| Crystal | Symmetry | System | Theory | Remark | Result | measured |
|---|---|---|---|---|---|---|
| K3Ta12O31 | Pm, no. 6 | - | r2SCAN | - | ΔR between polarizations at 633 nm 1 points; average interband ε_2 from 800 to 2500 nm 0.0; ⟨σ_abs⟩/V over the 700–1350 nm band for a small sphere in H₂O 0.268 μm² per μm³; ⟨σ_abs⟩/V over the 400–700 nm band for a small sphere in H₂O 0.2 μm² per μm³ | - |
| KCaCrCl6 | P-31c | - | r2SCAN+U+rVV10 | - | minimum chromium–chlorine bond distance d_min 2.37 Å; minimum calcium–chlorine bond distance d_min 2.72 Å; minimum potassium–chlorine bond distance d_min 3.07 Å | - |
| yttrium orthoaluminate | Imma, no. 74 | - | PET-OMAD-S (machine-learned potential) | - | lowest q = 0 optical phonon frequency ν_opt (minus sign if imaginary) 119.0 cm^-1 | - |
| hexavanadium tridecaoxide | C2/m, no. 12 | - | LDA | - | formation enthalpy -2.67 eV atom⁻¹ | formation enthalpy -4420 kJ/mol, or -2.41 eV/atom (298 K) |
| ordered Mg0.75Cd0.25Cl2 | R-3m, no. 166 | - | r2SCAN+rVV10 | - | hole eff. mass (ab plane) 2.3 m_0; m_h* (∥ c) 2.9 m_0 | - |
| CsLiSiP2 | C2/m, no. 12 | - | r2SCAN | - | r2SCAN-calculated gap in the absence of spin-orbit effects 0.73 eV | - |
| Bi2ZnPtO6 | P21/c | - | r2SCAN | - | minimum platinum–oxygen bond distance d_min 2.02 Å; minimum zinc–oxygen bond distance d_min 2.08 Å; minimum bismuth–oxygen bond distance d_min 2.32 Å | - |
| ZnGeAs2 | R3m | - | PBEsol | - | mean density of states in a window of roughly ±0.2 eV centred on E_F 0.159 states/eV per atom; mean carrier speed at the Fermi energy 4.843 10⁵ m/s | - |
| Ni4Cu3Sn | Pmma, no. 51 | Sn-119 Moessbauer spectrometry | r2SCAN | - | isomer shift (IS) at the Sn site relative to CaSnO3 or SnO2 1.36 mm/s; quadrupole splitting (QS) at the Sn site 0.34 mm/s; EFG tensor eigenvalue V_zz for Sn -4.12 ×10²¹ V/m²; electric field gradient asymmetry η at the tin nucleus 0.10 | - |
| calcium nitride fluoride | Fd-3m, no. 227 | fluorine self-interstitial, defect formation energy minimized over growth conditions | r2SCAN with HSE06 band edges | - | charge-state -1 formation energy (E_F at the VB maximum) 1.37 eV | - |
| francium peroxide | Immm, no. 71 | - | r2SCAN+rVV10 | - | splitting of the top two valence bands 0.57 eV | - |
| HfTiWSi6 | P2, no. 3 | - | optB88-vdW | - | mean density of states in a window of roughly ±0.2 eV centred on E_F 0.254 states/eV per atom | - |
| TlPu2F8 | C2/m | - | r2SCAN+U | - | minimum plutonium–fluorine bond distance d_min 2.30 Å; minimum thallium–fluorine bond distance d_min 2.87 Å | - |
| Ba6Ag3Ge5 | Cm, no. 8 | - | r2SCAN | - | barium 5p occupation number per atom 6.0; E_F-referenced center of mass of the occupied Ba 5p partial DOS -13.90 eV; silver 4d occupation number per atom 9.9; E_F-referenced center of mass of the occupied Ag 4d partial DOS -4.74 eV; germanium 4s occupation number per atom 1.7; E_F-referenced center of mass of the occupied Ge 4s partial DOS -7.85 eV | - |
| Ni2Pt3Cu | P4/mmm | - | r2SCAN | - | Ni 3d projected DOS at the Fermi level (states/eV per Ni atom) 1.18; Pt 5d projected DOS at the Fermi level (states/eV per Pt atom) 0.56; Cu 3d projected DOS at the Fermi level (states/eV per Cu atom) 0.27 | - |
| RhPtGe2(100) slab | Pmn2_1, no. 31 | film thickness 9.1 Å | r2SCAN+rVV10 | - | electron work function 4.82 eV | - |
| Ra3Sr3SO5 | Cm, no. 8 | - | r2SCAN | - | static k value 20.7 | - |
| Zn2TeSe | P3m1 | N on Se's site | HSE06 | - | E(0/-1) - E_VBM 0.08 eV; E_CBM - E(0/-1) 1.42 eV | - |
| La6SbSe5 | C2/m, no. 12 | - | r2SCAN+rVV10 | - | 11 component of the elastic stiffness tensor in Voigt notation 118 GPa; 12 component of the elastic stiffness tensor in Voigt notation 38.8 GPa; 13 component of the elastic stiffness tensor in Voigt notation 57.9 GPa; 22 component of the elastic stiffness tensor in Voigt notation 119 GPa; 23 component of the elastic stiffness tensor in Voigt notation 58.1 GPa; 33 component of the elastic stiffness tensor in Voigt notation 99.3 GPa | - |
| AgBi6S9 | C2/m | - | r2SCAN+rVV10 | - | 11 component of the elastic stiffness tensor in Voigt notation 63.1 GPa; 12 component of the elastic stiffness tensor in Voigt notation 42.1 GPa; 13 component of the elastic stiffness tensor in Voigt notation 38.7 GPa; 22 component of the elastic stiffness tensor in Voigt notation 97.3 GPa; 23 component of the elastic stiffness tensor in Voigt notation 33.5 GPa; 33 component of the elastic stiffness tensor in Voigt notation 76.9 GPa | - |
| K2ZnSnTe4 | I-42m, no. 121 | - | HSE06 | - | theoretical E_g (direct) 1.60 eV; theoretical band gap with SOC 1.12 eV; theoretical SOC-corrected minimum direct gap 1.60 eV | - |
| SrBi2O6 | P6_3/mcm, no. 193 | conduction electrons | r2SCAN+SOC | - | maximum PF/τ at 300 K 2.6 ×10¹⁰ W/(m K² s); maximum PF/τ at 600 K 7.4 ×10¹⁰ W/(m K² s); maximum PF/τ at 900 K 13 ×10¹⁰ W/(m K² s) | - |
| PaTe2Cl2 | C2/m, no. 12 | - | r2SCAN+rVV10 | - | minimum protactinium–chlorine bond distance d_min 2.73 Å; first-neighbor distance r(Te–Te) 2.88 Å | - |
| CdI2-type iron(II) iodide | - | - | revPBE | it relaxed far from the starting structure | a-axis lattice constant 4.089 Å; unit-cell edge length c 9.472 Å | a = 4.04, c = 6.75 Å (CdI2 type) |